According to r2SCAN+U, Mn$_{4}$SrO$_{8}$ in C2/m, No. 12 (T/K = 300) has a phonon frequency below which 50% of the heat is carried of 121 cm^-1 and a phonon frequency below which 90% of the heat is carried of 324 cm^-1.